Computed values

Crystal & Symmetry & Case & Theory & Phonon frequency at which cumulative κ_lat reaches 50% of the total [1/cm] & Phonon frequency at which cumulative κ_lat reaches 90% of the total [1/cm] \\
\hline
BaLu2O4 & Pnma & at 300 K & DFT-r2SCAN & 60 & 136 \\
La3InCrS7 & P1 & at 300 K & DFT-r2SCAN & 29 & 77 \\
MgGa2TeSe3 & P1 & at 600 K & r²SCAN+rVV10 & 35 & 80 \\
orthorhombic ZnCrRhO4 & Imma, no. 74 & 300 K & r²SCAN+U & 72 & 204 \\
monoclinic Ba4TeSeI2 & P2/m, no. 10 & 300 K & r²SCAN+rVV10 & 45 & 77 \\
monoclinic Co2Al9 & P21/c, no. 14 & 300 K & DFT-r2SCAN & 78 & 184 \\
hexagonal delafossite copper scandium oxide & - & 300 K & DFT-r2SCAN & 67 & 235 \\
rhombohedral Ba2Hf7O16 & R-3, no. 148 & 600 K & DFT-r2SCAN & 63 & 172 \\